Calculated properties

| crystal | space group | theory | result |
|---|---|---|---|
| KTlF4 | I41/amd | optB86b-vdW | volume of the unit cell (24 atoms) 364.1 Å³ |
| tetragonal MgRhZn<sub>2</sub> | I4/mmm | DFT (r2SCAN) | volume of the unit cell (8 atoms) 114.0 Å³; volume per atom 14.25 Å³ |
| MnCoB2 | Pmc21 | DFT (r2SCAN) | volume of the unit cell 64.16 Å³; number of formula units Z 2 |
| In8AsP3Sb4 | P3m1 | DFT-PBEsol | volume of the unit cell (16 atoms) 483.3 Å³; volume per atom 30.21 Å³ |
| cubic perovskite SrTaO3 | Pm-3m | DFT-PBEsol | volume of the unit cell 65.10 Å³; number of atoms in the cell 5 |
| orthorhombic CePtIn<sub>2</sub> | Cmcm | PET-OMat-S (machine-learned potential) | volume of the unit cell (Z = 4) 375.5 Å³ |
| monoclinic Mg<sub>2</sub>Cd<sub>3</sub>ZnO<sub>6</sub> | C2 | DFT-PBEsol | volume of the unit cell (Z = 2) 405.8 Å³ |
| cubic Li<sub>2</sub>PdAl | F-43m | vdW-DF2 | volume of the unit cell (16 atoms) 245.1 Å³ |
| TaNi2Si2 | I4/mmm | DFT-PBEsol | volume of the unit cell (Z = 2) 125.9 Å³; volume per atom 12.59 Å³ |
| LaMgFe4 | F-43m | DFT (r2SCAN) | volume of the unit cell 390.2 Å³; number of formula units Z 4; volume per atom 16.26 Å³ |
| TiSiC2 | R3m | PET-OMAD-S (machine-learned potential) | volume of the unit cell (hexagonal axes) 139.7 Å³; number of formula units Z 3; volume per atom 11.64 Å³ |
| monoclinic zirconium titanate | P2<sub>1</sub>/m | DFT-PBE | volume of the unit cell (12 atoms) 134.1 Å³; volume per atom 11.18 Å³ |